Simulation summary

crystal, symmetry, system, functional, remark, result
W2Nb2Se7Te, "P1, #1", "As_Se (site 3 of 7), substituted fraction x = 1/14", optB88-vdW, -, DOS near EF (about ±0.4 eV) 0.527 states/eV per atom
C16H4Cl4Bi4, "P-1, #2", -, r²SCAN+D3(BJ), -, DOS near EF (about ±0.4 eV) 0.066 states/eV per atom
YLa2Sb2, "P4/mbm, #127", -, OFR2, -, DOS near EF (about ±0.4 eV) 0.889 states/eV per atom
bcc V, -, -, GGA-PBEsol, -, DOS near EF (about ±0.4 eV) 1.579 states/eV per atom
PbSn2InCo2, "Cmmm, #65", -, DFT-LDA, -, DOS near EF (about ±0.4 eV) 0.786 states/eV per atom
Zr2S, "P6_3/mmc, #194", "Hf_Zr, substituted fraction x = 1/16", HSE, -, DOS near EF (about ±0.4 eV) 0.341 states/eV per atom
Pb3Au, "I-42m, #121", "Si_Pb (2-fold site), x_Si = 8.33%", r²SCAN, -, DOS near EF (about ±0.4 eV) 0.445 states/eV per atom
ordered Hf3In0.75Ga0.25, "P4/mmm, #123", "Ti_Hf (site 1 of 5), substituted fraction x = 1/24", r²SCAN, -, DOS near EF (about ±0.4 eV) 0.801 states/eV per atom
Nb4CoPtAl6, P-3m1, -2.4% biaxial strain in the (0001) plane, r²SCAN, -, "DOS near EF (about ±0.4 eV) 0.542 states/eV per atom; strain energy 19.28 meV per atom; average in-plane normal stress (+ tensile, − compressive) -8.802 GPa"
CrFeIrPt, Pmm2, 1 + 1 superlattice, DFT-LDA, not the ground state, DOS near EF (about ±0.4 eV) 1.499 states/eV per atom; near-EF spin polarization 4.07 %; maximum atom-resolved spin moment 2.787 Bohr magnetons
Al3IrSc4, "Pmmm, #47", -, r²SCAN+SOC, -, DOS near EF (about ±0.4 eV) 0.381 states/eV per atom
Al7Ni5Ca, "C2, #5", "Ga_Al (next to 6 Al and 4 Ni), substituted fraction x = 1/14", GGA-PBEsol, -, DOS near EF (about ±0.4 eV) 0.481 states/eV per atom
ordered Ta0.25Nb0.75P, "Cm, #8", -, HSE12s, "doubtful: the average over energy may be far from the value at the Fermi level itself, and can even change the other way", DOS near EF (about ±0.4 eV) 0.135 states/eV per atom
Ba6O5F, "C2/m, #12", "Cl_O (site 3 of 3), substituted fraction x = 1/15", HSEsol, -, DOS near EF (about ±0.4 eV) 0.190 states/eV per atom
Na4Ni5Pd, Cm, -, r²SCAN, -, DOS near EF (about ±0.4 eV) 0.638 states/eV per atom; near-EF spin polarization -59.13 %; maximum atom-resolved spin moment 0.863 Bohr magnetons
PtInSn, F-43m, -, LAK, doubtful, DOS near EF (about ±0.4 eV) 0.366 states/eV per atom
W5Ta4, "I4/mmm, #139", "Nb_W (next to 8 W), substituted fraction x = 1/15", vdW-DF-cx, -, DOS near EF (about ±0.4 eV) 0.735 states/eV per atom
Co2WMoTi2Nb2, "P4mm, #99", 1/1 SL, r²SCAN, -, DOS near EF (about ±0.4 eV) 0.843 states/eV per atom
Co2GdGe2, "I4/mmm, #139", -, PBEsol+U, -, DOS near EF (about ±0.4 eV) 0.702 states/eV per atom; maximum atom-resolved spin moment 6.936 Bohr magnetons
Ti4GeC2Bi, P-6m2, -, r²SCAN, -, DOS near EF (about ±0.4 eV) 0.587 states/eV per atom
Y2La4Si3Se3, "C2/m, #12", -, vdW-DF3-opt1, -, DOS near EF (about ±0.4 eV) 0.418 states/eV per atom
WAl12, Im-3, "Sr substituting for W, 1 in 4", GGA-PBEsol, -, DOS near EF (about ±0.4 eV) 0.377 states/eV per atom
Mo3TiS6Se2, "Pmm2, #25", -, r²SCAN+D3(BJ), -, DOS near EF (about ±0.4 eV) 0.335 states/eV per atom
Hf2Sn, I4/mcm, -, MS-B86bl, -, DOS near EF (about ±0.4 eV) 0.442 states/eV per atom
Ni4Ti2ZrHfSi4, "Cm, #8", -, optPBE-vdW, -, DOS near EF (about ±0.4 eV) 0.722 states/eV per atom; HfTiNi2Si2–ZrTiNi2Si2 mixing energy (Amm2 endmembers as reference) 0.463 meV per atom
In3Ni3Rh3ScY2, "Imm2, #44", "(010) biaxial strain, ε = +1%", GGA-PBEsol, -, "DOS near EF (about ±0.4 eV) 0.666 states/eV per atom; strain energy 1.983 meV per atom; average in-plane normal stress (+ tensile, − compressive) 1.896 GPa"
Al4PtCo2Ru, "Cmmm, #65", "neutral Pt_Ru, periodic cell with 32 atoms", r²SCAN, -, DOS near EF (about ±0.4 eV) 0.234 states/eV per atom; near-EF spin polarization 42.97 %; net spin magnetic moment per cell 3.961 Bohr magnetons; maximum atom-resolved spin moment 0.955 Bohr magnetons
Ga4In4Mg, "I4/mmm, #139", "neutral H_i, periodic cell with 27 atoms", DFT-LDA, -, DOS near EF (about ±0.4 eV) 0.383 states/eV per atom
Cd2Zn4Ba5, "Amm2, #38", -, r²SCAN, -, DOS near EF (about ±0.4 eV) 0.821 states/eV per atom; Ba5Zn6–Ba5Cd6 mixing energy (P-6m2 endmembers as reference) -4.446 meV per atom
SiBi3S6, "Cmc2_1, #36", -, HSE, -, DOS near EF (about ±0.4 eV) 0.313 states/eV per atom
Nb2ScBa3O9, "P-3m1, #164", "Ca_Ba (site 2 of 2), substituted fraction x = 1/6", GGA-PBEsol, -, DOS near EF (about ±0.4 eV) 0.211 states/eV per atom
HfTiTa2Pt2S12, P1, -, rev-vdW-DF2, doubtful: it relaxed to a cell whose proportions differ from the given one's by over 8%, DOS near EF (about ±0.4 eV) 0.383 states/eV per atom; HfTaPtS6–TiTaPtS6 mixing energy (Cm endmembers as reference) -3.989 meV per atom